DFT results

In14AlSb3As12 (P1); the study of doping limits (r2SCAN, against HSE06's band edges); p-type doping limit above the VBM: -0.38 eV; n-type pinning energy below the CBM: -1.06 eV
La3Ni4Ga2 (C2/m); r2SCAN meta-GGA; resistivity–mean free path product along the worst axis: 26.0 ×10⁻¹⁶ Ω m²
BaRhSiGe2 (Fmm2); MACE-MPA-0 (machine-learned potential); V/N: 21.0 Å³/atom
Cu3Au4Zn2 (C2/m); r2SCAN meta-GGA; average Cu Bader charge: 0.25 e; average Au Bader charge: -0.48 e; average Zn Bader charge: 0.59 e
FePd6Pt3 (P21/m); r2SCAN meta-GGA; abs(m_spin) on Fe (SOC): 3.54 μ_B; abs(m_spin) on Pt (SOC): 0.18 μ_B; total ms (with SOC): 5.60 μB per formula unit
Dy4Co3Ga16 (P4/mmm); r2SCAN meta-GGA; spectral position of the reflectivity minimum: 570 nm; reflectivity at the dip: 57 %
MgNiSi (Pnma), Fe-for-Ni substitution, 1/8 substitution; DFT-LDA; DOS within ~0.4 eV of EF: 0.376 states/eV per atom
ScZr4TiSi4 (P4/m); GGA-PBEsol; elastic modulus C33: 200.3 GPa; elastic modulus C44: 117.9 GPa; isotropic Poisson ratio (VRH): 0.230; isotropic aggregate VP: 6.933 km s⁻¹; vt (polycrystal): 4.106 km s⁻¹; θD from elastic constants: 519.0 K
CoNiW2As4 (P-3m1); SevenNet-l3i5 (machine-learned potential); lowest zone-centre optic mode frequency (negative when imaginary): 71.21 cm⁻¹
Ni8Mg (I4/mmm); GGA-PBEsol; ΔEf: -0.01 eV per atom
SiOF2 (Pbcm); r2SCAN+rVV10; energy above the hull (EAH): 11 meV/atom; cohesive energy per atom: 5.64 eV per atom; density: 2.63 g/cm3
CaIn2F8 (C2/m); r2SCAN with HSE06 band edges (remark: only lower bounds); p-type pinning energy E_pin(p) − E_VBM: 1.47 eV
N-niobium pentoxide, vacant O site, 4i, frac. coords. 0.3 0 0.78, growth conditions minimizing the defect's E_form; r2SCAN with HSE06 band edges (remark: further charges may be stable; By its imaginary polar vibration the perfect crystal would distort at 0 K, and these numbers are for the undistorted form); ΔEf(q = +2) with the Fermi energy at the VBM: -3.39 eV; ΔEf(q = +1) with the Fermi energy at the VBM: -1.10 eV
CaVF6 (P-1); r2SCAN+U; net spin moment: 0.12 μB per atom
Mo2RuB2 (Pnnm); r2SCAN meta-GGA; second-order elastic constant C11: 511 GPa; second-order elastic constant C12: 193 GPa; second-order elastic constant C13: 232 GPa; second-order elastic constant C22: 566 GPa; second-order elastic constant C23: 224 GPa; second-order elastic constant C33: 493 GPa
rooseveltite (bismuth arsenate), (011) surface plane, O-terminated, with O and BiAs beneath, from the bulk band edges; r2SCAN meta-GGA; surface ionization energy: 7.93 eV
C15H17N5S2 (P-1); r2SCAN+rVV10; C 2p orbital occupancy per atom: 2.7; band center ε_2p − E_VBM of occupied C states: -5.85 eV; H 1s orbital occupancy per atom: 0.6; band center ε_1s − E_VBM of occupied H states: -6.15 eV; N 2p orbital occupancy per atom: 3.2; band center ε_2p − E_VBM of occupied N states: -5.69 eV
ordered Mg0.5Zn0.5Sb2 (F222), temperature: 600, bands: hse06, carriers: holes, doping: 19; AMSET without the carriers' screening of phonons (r2SCAN's bands fitted to HSE06's, with spin-orbit coupling); relative contribution of polar optical phonons to hole scattering in the pure crystal at 600 K: 83 %; 1/τ_POP (holes, pure crystal, 600 K): 30.9 per ps; p-type conductivity at p = 10¹⁹ cm⁻³ and 600 K (AMSET): 201 S/cm; AMSET thermopower at 600 K for 10¹⁹ cm⁻³ hole doping: 355 uV/K
CuInCrS4 (Imma); r2SCAN meta-GGA; plasma energy: 1.79 eV; Fermi velocity vF (rms): 2.32 ×10⁵ m/s; ρλ: 37.6 ×10⁻¹⁶ Ω m²; ωp,min: 1.64 eV; ħω_p (max): 1.91 eV; ρ0λ along the best axis: 34.0 ×10⁻¹⁶ Ω m²
ordered AlP0.75Sb0.25 (R3m); HSE06 hybrid DFT (remark: doubtful: it includes the strain energy of another functional's geometry); ΔEf: -0.56 eV per atom
Hf5ZnSb3 (P6_3/mcm); r2SCAN meta-GGA; Fermi-level DOS including spin-orbit effects: 0.41 per eV per atom
BiRu2O5 (Pnma); r2SCAN+rVV10; density: 9.08 g/cm3; decomposition energy (negative if stable): 73 meV/atom; cohesive energy per atom: 4.93 eV per atom; DOS at EF: 0.34 per eV per atom
Ir2PdZn9 (P4/mmm); r2SCAN meta-GGA; C_abs/V of a small sphere in water (400–700 nm): 26 μm²/μm³; C_abs/V of a small sphere in water (700–1350 nm): 2.7 μm²/μm³
C28H12F4N4O2S2 (P-1), at 1 GPa; rVV10 (remark: doubtful: the gap is so narrow that the bands may be inverted); average electron effective mass: 1.55 m_e
K4CdBr6 (R-3c); r2SCAN+rVV10; vibrational Helmholtz free energy at 50 K: 16 meV/atom; vibrational Helmholtz free energy at 100 K: 8 meV/atom; vibrational Helmholtz free energy at 200 K: -23 meV/atom; vibrational Helmholtz free energy at 298 K: -67 meV/atom; vibrational Helmholtz free energy at 600 K: -244 meV/atom; vibrational Helmholtz free energy at 1000 K: -539 meV/atom
Cu3PSe4 (copper selenophosphate) (I-42m), Zn-for-Cu substitution, Wyckoff 4d, x = 0, y = 0.5, z = 0.25; DD-RSH-CAM (remark: further charges may be stable); (+1/0) charge transition level above the VBM: 1.02 eV; (+1/0) charge transition level below the CBM: 0.03 eV
NiCr2TiO6 (R3); SCAN0; max. atomic spin moment ms: 2.900 μ_B
orthorhombic distrontium germanide (Pnma); r2SCAN meta-GGA; square root of the a-axis mean-square displacement of Sr at 298 K: 0.130 Å; √⟨u_b²⟩ of Sr at 298 K: 0.131 Å; rms displacement of Sr along c at 298 K: 0.122 Å; square root of the a-axis mean-square displacement of Ge at 298 K: 0.124 Å; √⟨u_b²⟩ of Ge at 298 K: 0.117 Å; rms displacement of Ge along c at 298 K: 0.113 Å
Mg2Al7 (P-31m); r2SCAN meta-GGA; V/N: 17.2 Å³/atom
monoclinic hafnium molybdate (C2/c), gap: HSE06, wavelength: 589, thickness: 500; r2SCAN with independent particles and HSE06's gap, at long wavelengths; index of refraction n(λ → ∞) at the independent-particle level: 2.164; IPA birefringence Δn(0) in the static limit: 0.154
Ca2Au3Zn6 (P31m), neutral vacant Au site, 33-atom supercell, referenced to the pure elements; MACE-MPA-0 (machine-learned potential); defect formation enthalpy ΔHf: 1.27 eV
ordered Ga0.25Al0.75Sb (P-43m), native Al interstitial; r2SCAN+rVV10 with HSE06 band edges (remark: further charges may be stable); (+1/0) charge transition level above the VBM: 1.11 eV; (+1/0) charge transition level below the CBM: 0.01 eV